Calculated properties

Q: What does rVV10 give for LBO (lithium triborate)?
A: The volume of the conventional unit cell is 324.7 Å³ and the number of atoms in the cell is 36.

Task: estimate the LAK result for CaSc2CSn (P4/mmm).
Answer: volume of the conventional unit cell 104.7 Å³ and number of formula units Z 1

Task: estimate the DFT (r2SCAN) result for the nickel gallium antimonide Ni12GaSb3 (P4/mmm).
Answer: volume of the conventional unit cell 194.9 Å³ and number of formula units Z 1

Q: What does DFT (LDA) give for intermetallic MgScIrCu (F-43m)?
A: The volume of the conventional unit cell is 240.5 Å³ and the number of atoms in the cell is 16.

Q: What does DFT (r2SCAN) give for TaCu3 (P-6m2)?
A: The volume of the conventional unit cell (4 atoms) is 54.27 Å³.

Q: What does rVV10 give for AlBSb2 (C2/m)?
A: The volume of the conventional unit cell is 388.9 Å³ and the number of formula units Z is 4.

Task: estimate the DFT (PBEsol) result for CsGaOTe (Pmm2).
Answer: volume of the conventional unit cell 115.2 Å³ and number of atoms in the cell 4

Task: estimate the GFN1-xTB (tight binding) result for famatinite-type Ga0.75Al0.25As.
Answer: volume of the conventional unit cell 374.5 Å³ and number of atoms in the cell 16

Task: estimate the hybrid DFT (HSE06) result for Rb2Cd2OSeS (P-1).
Answer: volume of the conventional unit cell 375.6 Å³, number of atoms in the cell 14 and volume per atom 26.83 Å³

Q: What does DFT (r2SCAN) give for Ir2CuZn (C2/m)?
A: The volume of the conventional unit cell (8 atoms) is 107.8 Å³.

Task: estimate the DFT (PBEsol) result for the zirconium tantalum vanadium silicide ZrTaV2Si4 (Pmmm).
Answer: volume of the conventional unit cell (Z = 1) 117.1 Å³

Task: estimate the CHGNet 0.3.0 (machine-learned potential) result for the lead magnesium tin selenide Pb2MgSnSe4 (P2/m).
Answer: volume of the conventional unit cell 216.6 Å³ and number of atoms in the cell 8

Q: What does DFT (LDA) give for intermetallic Ag2Pd3Sn2 (R3m)?
A: The volume of the conventional unit cell (hexagonal axes) is 365.4 Å³ and the number of formula units Z is 3.

Task: estimate the DFT (r2SCAN) result for intermetallic Hf3Ru2Ir (P4/mmm).
Answer: volume of the conventional unit cell 102.2 Å³, number of formula units Z 1 and volume per atom 17.03 Å³

Task: estimate the DFT (r2SCAN) result for B2 MnZn (Pm-3m).
Answer: volume of the conventional unit cell 28.20 Å³ and number of atoms in the cell 2

Q: What does MS2 give for intermetallic YCoGa5 (P4/mmm)?
A: The volume of the conventional unit cell (7 atoms) is 116.1 Å³.